Simulation summary

Compound	Symmetry	Theory	Remark	Result
tetragonal samarium chromate(V)	I4122	r2SCAN+U	4f levels left out	distance to the convex hull 0.0 meV/atom; calculated density 5.31 g/cc; total moment (4f moments not included) 1 μB per formula unit
triclinic C11H13N5O6	P-1	r2SCAN+rVV10	-	distance to the convex hull 411 meV/atom; atomization energy per atom 4.66 eV per atom; calculated density 1.57 g/cc
Fr2Hg3Sn2S8	P-1	r2SCAN+rVV10	-	distance to the convex hull 0.0 meV/atom; calculated density 5.78 g/cc; E_form (SOC) -0.655 eV per atom
tetragonal AlCoCuO4	P4122	r2SCAN+U	-	distance to the convex hull 52 meV/atom; calculated density 5.17 g/cc
La6IrPd2	P21/c	DFT-r2SCAN	-	distance to the convex hull 30 meV/atom; atomization energy per atom 4.92 eV per atom; calculated density 7.21 g/cc; E_form (SOC) -0.583 eV per atom
rhombohedral O24P6Ti3V2W	R3	r2SCAN+U	-	distance to the convex hull 27 meV/atom; calculated density 3.70 g/cc
tetragonal IrK2O4Ra	I-4m2	DFT-r2SCAN	-	distance to the convex hull 0.0 meV/atom; atomization energy per atom 4.43 eV per atom; calculated density 6.37 g/cc; E_form (SOC) -1.728 eV per atom
trigonal F6Li2Tc	P-31m	DFT-r2SCAN	-	distance to the convex hull 0.0 meV/atom; atomization energy per atom 4.47 eV per atom; calculated density 4.00 g/cc
orthorhombic Cr2O8Zr	Pmn21	DFT-r2SCAN	-	distance to the convex hull 0.0 meV/atom; atomization energy per atom 5.48 eV per atom; calculated density 2.81 g/cc
monoclinic KN3NpO11	C2/c	DFT-r2SCAN	-	distance to the convex hull 0.0 meV/atom; atomization energy per atom 4.39 eV per atom; calculated density 3.59 g/cc; E_form (SOC) -1.219 eV per atom
monoclinic CeCmCl5	P21/m	r2SCAN+U	-	distance to the convex hull 10 meV/atom; calculated density 4.94 g/cc; M_tot 0.00 μB per formula unit
C26H18N6O12	P-1	r2SCAN+rVV10	-	distance to the convex hull 427 meV/atom; atomization energy per atom 5.10 eV per atom; calculated density 1.68 g/cc
triclinic Li7O6Os	P1	DFT-r2SCAN	-	distance to the convex hull 2 meV/atom; atomization energy per atom 4.47 eV per atom; calculated density 4.54 g/cc; E_form (SOC) -1.881 eV per atom
rhombohedral HISeZr	R3m	r2SCAN+rVV10	-	distance to the convex hull 0.0 meV/atom; atomization energy per atom 4.26 eV per atom; calculated density 5.94 g/cc; E_form (SOC) -1.137 eV per atom
orthorhombic AgPoTl	Pnma	r2SCAN+rVV10	-	distance to the convex hull 14 meV/atom; atomization energy per atom 2.79 eV per atom; calculated density 9.84 g/cc; E_form (SOC) -0.044 eV per atom
tetragonal CsNaO4Os	I-4	DFT-r2SCAN	-	distance to the convex hull 87 meV/atom; atomization energy per atom 4.49 eV per atom; calculated density 4.17 g/cc; E_form (SOC) -1.461 eV per atom
La6CrGe2S14	P1	DFT-r2SCAN	-	distance to the convex hull 0.0 meV/atom; atomization energy per atom 5.20 eV per atom; calculated density 4.50 g/cc
monoclinic I6LiU	C2	r2SCAN+rVV10	-	distance to the convex hull 7 meV/atom; atomization energy per atom 3.07 eV per atom; calculated density 5.27 g/cc; E_form (SOC) -1.035 eV per atom
orthorhombic CoCu3O6	Cmmm	r2SCAN+U	One compound that might be among its lowest competing phases, Cu5Co19O32 (structure by analogy, space group R3m, with 56 atoms in its primitive cell), went uncalculated, so the energy above the hull may be too low	distance to the convex hull 87 meV/atom
Ca2BrClF2	P4mm	r2SCAN+rVV10	-	distance to the convex hull 6 meV/atom; atomization energy per atom 4.96 eV per atom; calculated density 3.55 g/cc
Tl2AgCdBr5	Cmc21	r2SCAN+rVV10	-	distance to the convex hull 24 meV/atom; atomization energy per atom 2.71 eV per atom; calculated density 6.37 g/cc; E_form (SOC) -0.822 eV per atom
monoclinic Ag2Br6CsLa	C2/m	r2SCAN+rVV10	-	distance to the convex hull 97 meV/atom; atomization energy per atom 3.45 eV per atom; calculated density 4.35 g/cc
monoclinic S4ScU	C2/m	r2SCAN+rVV10	-	distance to the convex hull 72 meV/atom; atomization energy per atom 5.53 eV per atom; calculated density 4.62 g/cc; E_form (SOC) -1.790 eV per atom
triclinic C22H24N4O4Zn	P-1	r2SCAN+rVV10	-	distance to the convex hull 207 meV/atom; atomization energy per atom 4.86 eV per atom; calculated density 1.55 g/cc